DFT results

## A15 V3Ir(110) surface, terminated by V over Ir
r2SCAN results
vacuum work function: 3.97 eV

## monoclinic Ca2Ni in C2/m, #12
r2SCAN+rVV10 results
ΔE_f: -0.01 eV per atom

## orthorhombic MgNi2O3 in Immm, #71
r2SCAN+U results
B_0: 197 GPa

## tetragonal U2Pt2In in P4/mbm, #127
r2SCAN results
U 6d electron count per atom (filled states): 2.6
occupied U 6d band center relative to the Fermi level: -3.16 eV
U 5f electron count per atom (filled states): 2.9
occupied U 5f band center relative to the Fermi level: -0.76 eV
Pt 5d electron count per atom (filled states): 8.7
occupied Pt 5d band center relative to the Fermi level: -3.96 eV

## Pd6In2Te in P-62m
r2SCAN results
reflectivity (450 nm): 49 %
reflectivity (550 nm): 62 %
reflectivity (633 nm): 65 %
reflectivity (650 nm): 64 %

## tetragonal Ba3Ca4 in I4/mmm, #139
r2SCAN results
ΔE_f: 0.04 eV per atom

## tetragonal ordered Cs0.5Na0.5ZnP in P4mm, #99
r2SCAN results
remark: without LO-TO splitting
highest Γ-point phonon frequency: 301 cm-1

## orthorhombic GeSe, As replacing Ge (As_Ge)
r2SCAN+rVV10 with HSE06 band edges results
transition level (1+/1−) above E_v: 0.93 eV
transition level (1+/1−) below E_c: 0.43 eV

## Pnma SrV2O6 (100)/P-3m1 SnS2 (0001) interface
r2SCAN+rVV10 results
work of separation: 0.122 J/m²
shortest interatomic distance across the interface: 3.06 angstrom
interface dipole potential step ΔV: -0.133 eV

## hexagonal Sm3BeCrS7 in P6_3, #173
r2SCAN results
one-dimensional rms displacement of Sm atoms at 0 K: 0.036 angstrom
one-dimensional rms displacement of Be atoms at 0 K: 0.069 angstrom
one-dimensional rms displacement of Cr atoms at 0 K: 0.041 angstrom
one-dimensional rms displacement of S atoms at 0 K: 0.050 angstrom

## Heusler Ni2HfSn
r2SCAN results
vib. free energy (50 K): 23 meV/atom
vib. free energy (100 K): 18 meV/atom
vib. free energy (200 K): -6 meV/atom
vib. free energy (298 K): -41 meV/atom
vib. free energy (600 K): -193 meV/atom
vib. free energy (1000 K): -455 meV/atom

## LiScRhSb in F-43m
PET-MAD-S 1.6 (machine-learned potential) results
remark: without LO-TO splitting
highest Γ-point phonon frequency: 350 cm-1

## tetragonal Sr2CoSbO6 in I4/mmm, #139
r2SCAN+U results
O 2p electron count per atom (filled states): 5.2
mean energy of the filled oxygen 2p states measured from the valence band edge: -2.24 eV

## rhombohedral Cd3MnCl8 in R-3m, #166
r2SCAN+U+rVV10 shifted to the HSE06 gap results
direct absorption onset at α = 1 μm⁻¹: 5.29 eV
theoretical absorption onset relative to the band gap: 0.98 eV
direct absorption onset at α = 10 μm⁻¹: 5.97 eV
direct absorption coefficient at 589 nm: 0.00 per μm
ideal PCE at 0.5 μm absorber thickness (direct transitions only): 0.0 %

## orthorhombic AuAlSe2 in Ibam, #72, Ba replacing Au (Ba_Au)
r2SCAN+rVV10 with HSE06 band edges results
unpaired electron number in the q = +1 state: 0.00
unpaired electron number in the q = 0 state: 1
unpaired electron number in the q = -1 state: 0.00

## orthorhombic Cs2GaSb2 in Pnma, #62
r2SCAN+rVV10 results
E_hull: 0.0 meV/atom
cohesive energy per atom: 2.62 eV per atom
ρ_calc: 4.60 g/cm^3
ΔH_f (incl. SOC): -0.587 eV per atom